Computed values

When ScLaSi (No. 129) is calculated with LAK, the mean density of states in a window of roughly ±0.2 eV centred on EF is 1.122 states/eV per atom.

We ran r2SCAN+SOC on InCoSc2 (No. 123) and found that its mean density of states in a window of roughly ±0.2 eV centred on EF is 0.430 states/eV per atom, its max. atomic spin moment ms is 1.541 μ_B and its largest single-atom μ_orb (magnitude) is 0.046 μ_B.

We ran r²SCAN on SnCuPd2 (No. 225) and found that its mean density of states in a window of roughly ±0.2 eV centred on EF is 0.365 states/eV per atom and its average band velocity magnitude at EF is 9.675 10⁵ m/s.

We ran HSE06 on CdIn6Sr2 (No. 164) and found that its mean density of states in a window of roughly ±0.2 eV centred on EF is 0.381 states/eV per atom.

We ran HSE06 on L21 SnPd2Hf and found that its mean density of states in a window of roughly ±0.2 eV centred on EF is 0.303 states/eV per atom, its average band velocity magnitude at EF is 6.327 10⁵ m/s, its Voigt–Reuss–Hill shear modulus is 24.22 GPa, its modulus of elasticity (Hill average) is 69.19 GPa, its stiffness matrix element C11 is 162.9 GPa and its stiffness matrix element C12 is 161.1 GPa.

We ran PBEsol on a (0001)-oriented VScO3 surface (No. 148) (9.3 Å film) and found that its mean density of states in a window of roughly ±0.2 eV centred on EF is 0.473 states/eV per atom, its spin polarization near the Fermi level is 98.39 % and its max. atomic spin moment ms is 1.582 μ_B.

When La2AsSe (No. 166) is calculated with PBEsol, the mean density of states in a window of roughly ±0.2 eV centred on EF is 0.397 states/eV per atom, the average band velocity magnitude at EF is 6.279 10⁵ m/s, the Voigt–Reuss–Hill shear modulus is 40.62 GPa, the modulus of elasticity (Hill average) is 103.0 GPa, the stiffness matrix element C11 is 127.3 GPa and the stiffness matrix element C12 is 39.48 GPa.

When CsCl-type MnNi is calculated with r²SCAN, the mean density of states in a window of roughly ±0.2 eV centred on EF is 0.527 states/eV per atom, the average band velocity magnitude at EF is 4.724 10⁵ m/s, the spin polarization near the Fermi level is -41.83 % and the max. atomic spin moment ms is 3.829 μ_B.